First-principles data

We ran r2SCAN+rVV10 shifted to the HSE06 gap on NaZnInCl₄ (space group P2₁/m) and found that its static refractive index n(0) is 1.86, its ion-clamped dielectric constant is 3.47, its n at 589 nm is 1.92, its long-wavelength birefringence is 0.072, its optical anisotropy Δn (589 nm) is 0.081 and its V-number is 22.

When Sn(HF₂)F₃ (space group C2/c) is calculated with r2SCAN+rVV10 shifted to the HSE06 gap, the static refractive index n(0) is 1.46, the ion-clamped dielectric constant is 2.13, the n at 589 nm is 1.47, the long-wavelength birefringence is 0.063, the optical anisotropy Δn (589 nm) is 0.065 and the V-number is 78.

When CsK₂TiBr₆ (space group P1) is calculated with r2SCAN+U+rVV10 shifted to the HSE06 gap, the static refractive index n(0) is 1.71, the ion-clamped dielectric constant is 2.94, the n at 589 nm is 1.76, the long-wavelength birefringence is 0.019, the optical anisotropy Δn (589 nm) is 0.023 and the direct optical absorption onset E_onset at 1 μm⁻¹ is 3.81 eV.

When Cs₂Pu₂HfSe₆ (space group C2/m) is calculated with r2SCAN+rVV10 shifted to the HSE06 gap, the static refractive index n(0) is 2.29, the ion-clamped dielectric constant is 5.23, the n at 589 nm is 2.48, the long-wavelength birefringence is 0.269, the optical anisotropy Δn (589 nm) is 0.453 and the direct optical absorption onset E_onset at 1 μm⁻¹ is 2.41 eV.

When KTlSr₂Cl₆ (space group R3) is calculated with r2SCAN+rVV10 shifted to the HSE06 gap, the static refractive index n(0) is 1.68, the ion-clamped dielectric constant is 2.82, the n at 589 nm is 1.71, the long-wavelength birefringence is 0.017, the optical anisotropy Δn (589 nm) is 0.018 and the V-number is 35.

We ran r2SCAN+rVV10 shifted to the HSE06 gap on C₈H₁₀Br₂MnN₄O₂ (space group C2/c) and found that its static refractive index n(0) is 1.80, its ion-clamped dielectric constant is 3.24, its n at 589 nm is 1.86, its long-wavelength birefringence is 0.125, its optical anisotropy Δn (589 nm) is 0.130 and its V-number is 14.

We ran r2SCAN shifted to the HSE06 gap with spin–orbit coupling on K₃BiSc₂Se₆ (space group C2/m) and found that its static refractive index n(0) is 2.56, its ion-clamped dielectric constant is 6.57, its n at 589 nm is 2.84, its long-wavelength birefringence is 0.261, its optical anisotropy Δn (589 nm) is 0.407 and its V-number is 5.5.

We ran r2SCAN shifted to the HSE06 gap on BaEu₆H₂Si₃B₆O₂₆ (space group P6mm) and found that its static refractive index n(0) is 1.82, its ion-clamped dielectric constant is 3.31, its n at 589 nm is 1.87, its long-wavelength birefringence is 0.081, its optical anisotropy Δn (589 nm) is 0.116 and its V-number is 16.

We ran r2SCAN+U shifted to the HSE06 gap on Zn2CrV3O8 (space group R-3) and found that its static refractive index n(0) is 2.13, its ion-clamped dielectric constant is 4.53, its n at 589 nm is 2.23, its long-wavelength birefringence is 0.076, its optical anisotropy Δn (589 nm) is 0.136 and its V-number is 11.

We ran r2SCAN shifted to the HSE06 gap on RbY₃F₁₀ (space group Fm-3m) and found that its static refractive index n(0) is 1.52, its ion-clamped dielectric constant is 2.30, its n at 589 nm is 1.52, its V-number is 100, its direct optical absorption onset E_onset at 1 μm⁻¹ is 9.57 eV and its calculated excess of the optical onset over the energy gap is 0.26 eV.

When C5H6OS (space group P21/c) is calculated with r2SCAN+rVV10 shifted to the HSE06 gap, the static refractive index n(0) is 1.77, the ion-clamped dielectric constant is 3.13, the n at 589 nm is 1.81, the long-wavelength birefringence is 0.155, the optical anisotropy Δn (589 nm) is 0.172 and the V-number is 26.

When VBrCl (space group P3m1) is calculated with r2SCAN+U+rVV10 shifted to the HSE06 gap, the static refractive index n(0) is 1.92, the ion-clamped dielectric constant is 3.70, the n at 589 nm is 1.96, the long-wavelength birefringence is 0.069, the optical anisotropy Δn (589 nm) is 0.079 and the V-number is 33.

When CuHgF3 (space group P-1) is calculated with r2SCAN shifted to the HSE06 gap, the static refractive index n(0) is 1.76, the ion-clamped dielectric constant is 3.09, the n at 589 nm is 1.80, the long-wavelength birefringence is 0.224, the optical anisotropy Δn (589 nm) is 0.259 and the V-number is 25.

We ran r2SCAN shifted to the HSE06 gap on Na₂Cu₂PuS₄ (space group C2/m) and found that its static refractive index n(0) is 2.73, its ion-clamped dielectric constant is 7.47, its n at 589 nm is 2.79, its long-wavelength birefringence is 0.667, its optical anisotropy Δn (589 nm) is 0.637 and its direct optical absorption onset E_onset at 1 μm⁻¹ is 1.31 eV.

We ran r2SCAN+rVV10 shifted to the HSE06 gap on RbTl₅Cl₆ (space group C2/m) and found that its static refractive index n(0) is 1.99, its ion-clamped dielectric constant is 3.97, its n at 589 nm is 2.07, its long-wavelength birefringence is 0.001, its optical anisotropy Δn (589 nm) is 0.001 and its V-number is 18.

We ran r2SCAN+U shifted to the HSE06 gap on Ba₃CeV₂O₉ (space group C2) and found that its static refractive index n(0) is 2.24, its ion-clamped dielectric constant is 5.02, its n at 589 nm is 2.36, its long-wavelength birefringence is 0.063, its optical anisotropy Δn (589 nm) is 0.127 and its direct optical absorption onset E_onset at 1 μm⁻¹ is 2.84 eV.

When Na₂LiMgH₅ (space group Cmc2₁) is calculated with r2SCAN shifted to the HSE06 gap, the static refractive index n(0) is 1.75, the ion-clamped dielectric constant is 3.05, the n at 589 nm is 1.80, the long-wavelength birefringence is 0.012, the optical anisotropy Δn (589 nm) is 0.016 and the V-number is 19.

We ran r2SCAN+rVV10 shifted to the HSE06 gap on C₂H₆F₃NOSi (space group P2₁/c) and found that its static refractive index n(0) is 1.47, its ion-clamped dielectric constant is 2.15, its n at 589 nm is 1.48, its long-wavelength birefringence is 0.063, its optical anisotropy Δn (589 nm) is 0.066 and its V-number is 83.

When Na₂SeF₆ (space group P-31m) is calculated with r2SCAN shifted to the HSE06 gap, the static refractive index n(0) is 1.61, the ion-clamped dielectric constant is 2.58, the n at 589 nm is 1.63, the long-wavelength birefringence is 0.012, the optical anisotropy Δn (589 nm) is 0.011 and the V-number is 31.

We ran r2SCAN+rVV10 shifted to the HSE06 gap on Fr₄CrTe₄ (space group I-42m) and found that its static refractive index n(0) is 2.35, its ion-clamped dielectric constant is 5.54, its n at 589 nm is 2.20, its long-wavelength birefringence is 0.016, its optical anisotropy Δn (589 nm) is 0.058 and its direct optical absorption onset E_onset at 1 μm⁻¹ is 1.29 eV.

When DyErCl₆ (space group C2) is calculated with r2SCAN+rVV10 shifted to the HSE06 gap, the static refractive index n(0) is 1.74, the ion-clamped dielectric constant is 3.01, the n at 589 nm is 1.76, the long-wavelength birefringence is 0.029, the optical anisotropy Δn (589 nm) is 0.032 and the V-number is 40.

We ran r2SCAN shifted to the HSE06 gap on CuAuSe₂S₂ (space group P2₁/m) and found that its static refractive index n(0) is 3.49, its ion-clamped dielectric constant is 12.2, its n at 589 nm is 4.48, its long-wavelength birefringence is 0.466, its optical anisotropy Δn (589 nm) is 1.463 and its direct optical absorption onset E_onset at 1 μm⁻¹ is 1.47 eV.

When BaAgCrTe3 (space group P21/m) is calculated with r2SCAN+rVV10 shifted to the HSE06 gap, the static refractive index n(0) is 3.33, the ion-clamped dielectric constant is 11.1, the n at 589 nm is 3.35, the long-wavelength birefringence is 0.308, the optical anisotropy Δn (589 nm) is 0.597 and the direct optical absorption onset E_onset at 1 μm⁻¹ is 0.95 eV.

When Ti₃Pt₄Bi₄ (space group I-42m) is calculated with r2SCAN shifted to the HSE06 gap, the static refractive index n(0) is 4.58, the ion-clamped dielectric constant is 20.9, the n at 589 nm is 5.29, the long-wavelength birefringence is 0.189, the optical anisotropy Δn (589 nm) is 0.064 and the direct optical absorption onset E_onset at 1 μm⁻¹ is 1.41 eV.